First-principles data

With DFT-r2SCAN, we obtain for BaCa2Sb2 (P-3m1) a calculated density of 3.92 g/cc, an energy above the lowest-energy combination of other phases of -43 meV/atom and an E_coh of 3.56 eV atom⁻¹. Calculations on Ar2AgBiF6 (Fm-3m) with DFT-r2SCAN yield a calculated density of 4.91 g/cc and an E_coh of 2.53 eV atom⁻¹. Calculations on Li6Sb4S9 (C2/m) with DFT-r2SCAN yield a calculated density of 3.23 g/cc, an energy above the lowest-energy combination of other phases of 41 meV/atom and an E_coh of 3.29 eV atom⁻¹. Calculations on FeVO3 (R-3) with r2SCAN+U yield a calculated density of 5.07 g/cc and an energy above the lowest-energy combination of other phases of -2 meV/atom. Calculations on (HClO)(BrClO) (P21, monoclinic) with r2SCAN+D4 yield a calculated density of 2.31 g/cc and an energy above the lowest-energy combination of other phases of 245 meV/atom. With r2SCAN+rVV10, we obtain for Ga2ZrBr6 (P21/c, monoclinic) a calculated density of 4.34 g/cc and an E_coh of 3.46 eV atom⁻¹. Calculations on lithium hexafluorostannate (P-31m, trigonal) with DFT-PBE yield a calculated density of 4.01 g/cc, an energy above the lowest-energy combination of other phases of -111 meV/atom and an E_coh of 4.21 eV atom⁻¹. Calculations on Al2Zr3Te8Cl2 (P-3m1) with DFT-r2SCAN yield a calculated density of 4.75 g/cc, an energy above the lowest-energy combination of other phases of 12 meV/atom, an E_coh of 4.07 eV atom⁻¹ and a DOS(E_F) of 0.06 per eV per atom. With r2SCAN+rVV10, we obtain for Ta2Se (P4/nmm) a calculated density of 12.94 g/cc, an energy above the lowest-energy combination of other phases of -15 meV/atom, an E_coh of 7.00 eV atom⁻¹ and a DOS(E_F) of 0.62 per eV per atom. With DFT-r2SCAN, we obtain for BaIn2Po4 (Cccm, orthorhombic) a calculated density of 6.88 g/cc, an energy above the lowest-energy combination of other phases of -33 meV/atom and an E_coh of 3.01 eV atom⁻¹. Calculations on BeHAsO4·H2O (P1, triclinic) with r2SCAN+rVV10 yield a calculated density of 2.84 g/cc, an energy above the lowest-energy combination of other phases of 16 meV/atom and an E_coh of 4.37 eV atom⁻¹. Calculations on TaBS (P-3m1) with r2SCAN+rVV10 yield a calculated density of 8.83 g/cc, an energy above the lowest-energy combination of other phases of -35 meV/atom, an E_coh of 6.95 eV atom⁻¹ and a DOS(E_F) of 0.15 per eV per atom. With r2SCAN+rVV10, we obtain for Ta2S4I (P3m1, trigonal) a calculated density of 6.66 g/cc, an energy above the lowest-energy combination of other phases of 53 meV/atom and an E_coh of 5.33 eV atom⁻¹. Calculations on MnV2O7 (Cmmm, orthorhombic) with r2SCAN+U yield a calculated density of 2.29 g/cc and an energy above the lowest-energy combination of other phases of 96 meV/atom. Calculations on NiRuAl (P3m1) with DFT-PBEsol yield a calculated density of 8.202 g/cc, an average nearest-neighbor distance of 2.503 Å, a lattice parameter a of 2.687 Å, a length of lattice vector c of 6.048 Å and a mean distance between the ruthenium site and the 12 closest atoms of 2.635 Å. Calculations on CaReF6 (Fm-3m, cubic) with DFT-r2SCAN yield a calculated density of 3.81 g/cc and an E_coh of 4.92 eV atom⁻¹.